Calculated properties

Formula, Space group, Functional, Result
BaPt₂GeSb, "P2₁/m, no. 11", r2SCAN meta-GGA, cell volume V 226.6 Å³; number of atoms in the cell 10
Sc₂ZrFe₃Ge₃, "Pnma, no. 62", DFT (PBEsol), unit cell volume (36 atoms) 539.3 Å³; volume per atom 14.98 Å³
hafnium dioxide, "P4₂/nmc, no. 137", PET-OMat-S (machine-learned potential), unit cell volume (6 atoms) 67.50 Å³
CuGaGe, "F4̄3m, no. 216", rSCAN, volume of the conventional unit cell (12 atoms) 194.7 Å³; volume per atom 16.23 Å³
NaLi₂O₃, "Amm2, no. 38", MACE-MPA-0 (machine-learned potential), cell volume V 267.8 Å³; number of formula units Z 4
Na₃AlAsP, "C2/m, no. 12", r2SCAN+D3(BJ)-ATM, volume of the unit cell (Z = 4) 541.4 Å³; volume per atom 22.56 Å³
Al₂NAs, "P4̄m2, no. 115", DFT (PBEsol), volume of the conventional unit cell (4 atoms) 62.35 Å³
zinc-blende tin monocarbide, -, r2SCAN+rVV10, volume of the conventional unit cell 128.0 Å³; number of formula units Z 4